Computed values

crystal & symmetry & theory & result \\
\hline
RbK2MoSe4 & I-42m & DFT-PBEsol & unit cell volume 507.8 Å³; number of formula units Z 2 \\
rhombohedral BaAgZn$_2$ & R$\bar{3}$m, rhombohedral & MACE-MPA-0 (machine-learned potential) & unit cell volume (hexagonal axes, Z = 3) 319.9 Å³ \\
vanadium dioxide(B) & C2/m, monoclinic & DFT-PBE & unit cell volume 274.2 Å³; number of atoms in the cell 24 \\
monoclinic MgZn$_3$O$_4$ & Pm, monoclinic & DFT-PBE & unit cell volume 98.75 Å³; number of formula units Z 1 \\
monoclinic Ca$_4$RuSi & Cm, monoclinic & DFT-r2SCAN & unit cell volume 367.6 Å³; number of atoms in the cell 12 \\
rhombohedral Ca$_3$Ir$_2$ & R$\bar{3}$, rhombohedral & DFT-r2SCAN & unit cell volume (hexagonal axes) 1106 Å³; number of formula units Z 9; volume per atom 24.58 Å³ \\
α-BaZrP$_2$O$_8$ & C2/m, monoclinic & DFT-r2SCAN & unit cell volume 360.7 Å³; number of formula units Z 2 \\
orthorhombic YIn$_3$N$_4$ & Cmmm, orthorhombic & PW91 & unit cell volume 219.5 Å³; number of atoms in the cell 16; volume per atom 13.72 Å³ \\
orthorhombic Sr$_2$SnS$_3$F$_2$ & Pnma, orthorhombic & rVV10 & unit cell volume 681.3 Å³; number of atoms in the cell 32 \\
YPt5Al2 & Fmmm & PET-OMAD-S (machine-learned potential) & unit cell volume 495.9 Å³; number of atoms in the cell 32 \\
monoclinic Sc$_4$Se$_5$S & C2/m, monoclinic & DFT-r2SCAN & unit cell volume 476.0 Å³; number of formula units Z 2 \\
orthorhombic W$_3$RuB$_2$ & Fmm2, orthorhombic & DFT-r2SCAN & unit cell volume 285.8 Å³; number of formula units Z 4; volume per atom 11.91 Å³ \\